First-principles data

At the OFR2 level, TiP-type HfAs shows a unit-cell volume (Z = 4) of 155.1 Å³.

According to DFT (PBE), tetragonal Ti2PbSrO6 (P4mm) has a unit cell volume of 129.1 Å³, a number of formula units Z of 1 and a volume per atom of 12.91 Å³.

At the DFT (r2SCAN) level, monoclinic NiMg5 (C2/m) shows a unit cell volume of 230.9 Å³, a number of formula units Z of 2 and a volume per atom of 19.24 Å³.

According to DFT (r2SCAN), HfZn4 (Imma) has a unit cell volume (20 atoms) of 311.8 Å³ and a volume per atom of 15.59 Å³.

According to PET-MAD-S 1.6 (machine-learned potential), Na8Mo2N4S3O (P1) has a unit cell volume (18 atoms) of 343.0 Å³.

At the rev-vdW-DF2 level, monoclinic Ta2HfTe6 (C2/m) shows a volume of the conventional unit cell (Z = 2) of 495.3 Å³.

According to DFT (r2SCAN), rhombohedral Bi3In3Se8 (R-3m) has a unit cell volume (hexagonal axes) of 1283 Å³ and a number of formula units Z of 3.

According to hybrid DFT (HSE06), Li3F2Cl (P-3m1) has a cell volume (Z = 1) of 65.31 Å³ and a volume per atom of 10.88 Å³.

According to DFT (LDA), rhombohedral NbNaO3 (R3m) has a cell volume V (hexagonal axes) of 180.7 Å³, a number of atoms in the cell of 15 and a volume per atom of 12.05 Å³.

According to DFT (r2SCAN), Mg2HgF6 (P42/mnm) has a unit cell volume (18 atoms) of 227.7 Å³.

According to DFT (r2SCAN), orthorhombic Ga3PAs2 (Cmc2_1) has a volume of the unit cell of 525.1 Å³ and a number of formula units Z of 4.

At the MS2 level, monoclinic Nb2Sr7O12 (P2/c) shows a unit-cell volume of 649.7 Å³ and a number of atoms in the cell of 42.